First-principles data

Sc2Co5SnSi2 [P4/mbm]
functional: r2SCAN
ΔE_hull: 84 meV/atom
E_coh per atom: 4.85 eV/atom
electronic density of states at the Fermi level N(EF): 0.33 per eV per atom
band value of the electronic specific heat coefficient: 7.7 mJ/(mol K²)
ρ: 6.75 g/cm3
ΔEf with SOC: -0.422 eV/atom

Nb₄VSi₃ [I4/mcm]
functional: r2SCAN
ΔE_hull: 10 meV/atom
E_coh per atom: 6.26 eV/atom
electronic density of states at the Fermi level N(EF): 0.41 per eV per atom
band value of the electronic specific heat coefficient: 7.68 mJ/(mol K²)
ρ: 6.87 g/cm3

Ca5CuAg2 [Pbam]
functional: r2SCAN
ΔE_hull: 57 meV/atom
E_coh per atom: 2.65 eV/atom
electronic density of states at the Fermi level N(EF): 0.59 per eV per atom
band value of the electronic specific heat coefficient: 11.20 mJ/(mol K²)
ρ: 3.41 g/cm3

Zn₂InGa₂ [I4/mmm]
functional: r2SCAN
ΔE_hull: 58 meV/atom
E_coh per atom: 2.15 eV/atom
electronic density of states at the Fermi level N(EF): 0.28 per eV per atom
band value of the electronic specific heat coefficient: 3.35 mJ/(mol K²)
ρ: 6.85 g/cm3

Y₅GaAl₂ [I4/mcm]
functional: r2SCAN
ΔE_hull: 26 meV/atom
E_coh per atom: 4.26 eV/atom
electronic density of states at the Fermi level N(EF): 0.68 per eV per atom
band value of the electronic specific heat coefficient: 12.80 mJ/(mol K²)
ρ: 4.41 g/cm3

NbVB₃ [Cmcm]
functional: r2SCAN
ΔE_hull: 11 meV/atom
E_coh per atom: 6.76 eV/atom
electronic density of states at the Fermi level N(EF): 0.36 per eV per atom
band value of the electronic specific heat coefficient: 4.20 mJ/(mol K²)
ρ: 6.38 g/cm3

CaAg₄Br₈ [R-3m]
functional: r2SCAN+rVV10
ΔE_hull: 58 meV/atom
E_coh per atom: 2.82 eV/atom
electronic density of states at the Fermi level N(EF): 0.75 per eV per atom
band value of the electronic specific heat coefficient: 22.9 mJ/(mol K²)
ρ: 5.10 g/cm3

MgCoZn₂ [I4/mmm]
functional: r2SCAN
ΔE_hull: 107 meV/atom
E_coh per atom: 2.36 eV/atom
electronic density of states at the Fermi level N(EF): 0.25 per eV per atom
band value of the electronic specific heat coefficient: 2.32 mJ/(mol K²)
ρ: 6.46 g/cm3